{"formula": "CaCoIrB₂", "sg": "I4̄m2", "xc": "r2SCAN", "states at the Fermi level [per eV per atom]": 0.15}
{"formula": "CuAuTe", "sg": "C2/m", "xc": "r2SCAN+rVV10", "states at the Fermi level [per eV per atom]": 0.18}
{"formula": "MnNi₄", "sg": "Immm", "xc": "r2SCAN", "states at the Fermi level [per eV per atom]": 0.69}
{"formula": "Y₆PtSe₅", "sg": "C2/m", "xc": "r2SCAN", "states at the Fermi level [per eV per atom]": 0.26}
{"formula": "Au4Bi", "sg": "Imma", "xc": "r2SCAN", "states at the Fermi level [per eV per atom]": 0.29}
{"formula": "YMg₇Zn₅", "sg": "Imm2", "xc": "r2SCAN", "states at the Fermi level [per eV per atom]": 0.28}
{"formula": "WNiIr₂", "sg": "I4/mmm", "xc": "r2SCAN", "states at the Fermi level [per eV per atom]": 0.84}
{"formula": "URhGa₅", "sg": "P4/mmm", "xc": "r2SCAN", "states at the Fermi level [per eV per atom]": 0.38}
{"formula": "Zr2AlSi2", "sg": "Immm", "xc": "r2SCAN", "states at the Fermi level [per eV per atom]": 0.41}
{"formula": "Pd₇In", "sg": "I4/mmm", "xc": "r2SCAN", "states at the Fermi level [per eV per atom]": 1.21}
{"formula": "Zr₄ZnC₃", "sg": "P6₃/mmc", "xc": "r2SCAN", "states at the Fermi level [per eV per atom]": 0.32}
{"formula": "TaV₈W₃", "sg": "P3m1", "xc": "r2SCAN", "states at the Fermi level [per eV per atom]": 0.53}
{"formula": "Y₂PtIn₃", "sg": "Pmm2", "xc": "r2SCAN", "states at the Fermi level [per eV per atom]": 0.50}
{"formula": "Ag3Mg4Mo6O24", "sg": "P-1", "xc": "r2SCAN", "states at the Fermi level [per eV per atom]": 0.23}
{"formula": "Y₂Rh₇P₄", "sg": "Pmn2₁", "xc": "r2SCAN", "states at the Fermi level [per eV per atom]": 0.49}
{"formula": "LaMn₂Si₃", "sg": "Cmcm", "xc": "r2SCAN", "states at the Fermi level [per eV per atom]": 0.33}
{"formula": "ZrTiMoRh", "sg": "P4mm", "xc": "r2SCAN", "states at the Fermi level [per eV per atom]": 0.85}
{"formula": "ScMg₂Au₄Zn", "sg": "R3̄m", "xc": "r2SCAN", "states at the Fermi level [per eV per atom]": 0.41}
{"formula": "Zr₆TiNb", "sg": "I4/mmm", "xc": "r2SCAN", "states at the Fermi level [per eV per atom]": 1.40}
{"formula": "Hf4RhIr3", "sg": "I4/mmm", "xc": "r2SCAN", "states at the Fermi level [per eV per atom]": 0.62}
{"formula": "SrPd₄Sn₆", "sg": "I4̄2m", "xc": "r2SCAN", "states at the Fermi level [per eV per atom]": 0.45}
{"formula": "Sr₄Au₃Bi", "sg": "I4/mmm", "xc": "r2SCAN", "states at the Fermi level [per eV per atom]": 0.53}
{"formula": "Y2MgNi4Sn3", "sg": "P-4m2", "xc": "r2SCAN", "states at the Fermi level [per eV per atom]": 0.63}
{"formula": "Ca₂Pd₂ZnGa", "sg": "Ibam", "xc": "r2SCAN", "states at the Fermi level [per eV per atom]": 0.49}
{"formula": "HfNb", "sg": "P2₁/m", "xc": "r2SCAN", "states at the Fermi level [per eV per atom]": 1.30}
{"formula": "HfZrRuIr", "sg": "F4̄3m", "xc": "r2SCAN", "states at the Fermi level [per eV per atom]": 0.53}
{"formula": "Nb₃CoC", "sg": "Cmcm", "xc": "r2SCAN", "states at the Fermi level [per eV per atom]": 0.65}
{"formula": "La4AuIn", "sg": "P21/m", "xc": "r2SCAN", "states at the Fermi level [per eV per atom]": 1.01}
{"formula": "barium iron arsenide", "sg": "I4/mmm", "xc": "r2SCAN", "states at the Fermi level [per eV per atom]": 0.086}
{"formula": "ScCo₂ZnGe₂", "sg": "P3̄m1", "xc": "r2SCAN", "states at the Fermi level [per eV per atom]": 0.54}
{"formula": "Sc2PtIn8", "sg": "P4/mmm", "xc": "r2SCAN", "states at the Fermi level [per eV per atom]": 0.39}
{"formula": "Hf₃Mn", "sg": "Immm", "xc": "r2SCAN", "states at the Fermi level [per eV per atom]": 0.48}